Calculated properties

When InP (F-43m) is measured, the bulk modulus is 72.3 GPa (zincblende, 300 K, derived from measured elastic stiffnesses). Within PBEsol, zinc-blende InP [F-43m] is found to have a bulk modulus B$_0$ of 66 GPa.
Within PBEsol, HfN$_2$Ti [P4/mmm, No. 123] (1 + 1 superlattice) is found to have a c-axis resistivity–mean free path product of 6.229 10⁻¹⁶ Ω m².
BiSn$_2$Te$_2$ [I4/mmm, No. 139] (temperature: 800) was studied in PET-MAD, by classical dynamics at 300 K, where its linear expansion coefficient α at 300 K from uMLIP molecular dynamics equals 21.6 ×10⁻⁶ K⁻¹.
Within GFN1-xTB (tight binding), cubic CTi$_2$ (-0.5% biaxial strain in the (001) plane) is found to have a volume per atom of 13 Å³ per atom.
Within r2SCAN+rVV10, Ca$_4$MnSe$_5$ [R$\bar{3}$m, No. 166] is found to have a formation energy of -2.0 eV/atom.
MgNa$_2$SnTe$_4$ [I$\bar{4}$, No. 82] was studied in r2SCAN+rVV10, where its density equals 4.03 g/cm^3, its energy above the lowest-energy combination of other phases equals 36 meV atom⁻¹ and its energy of cohesion equals 2.92 eV/atom.
Within r2SCAN, F$_4$KLa [I4$_1$/amd, No. 141] is found to have an ion-clamped dielectric constant (r²SCAN) of 2.24.
F$_5$KMo$_2$Te [P4/mmm, No. 123] was studied in r2SCAN+U, where its maximum local moment m$_{max}$ equals 1.98 μ_B, its saturation magnetic polarisation J$_s$ equals 0.40 T, its abs(P(E$_F$)) equals 100 % and its energy advantage of parallel spin alignment over the best alternative arrangement equals 11 meV per magnetic atom.